CsNdZnTe3 [Cmcm], at 300 K by r²SCAN+rVV10 → lattice thermal conductivity κL in the a direction 1.5 W m-1 K-1, lattice contribution to the b-axis thermal conductivity 0.40 W m-1 K-1, c-axis phonon thermal conductivity kph 0.88 W m-1 K-1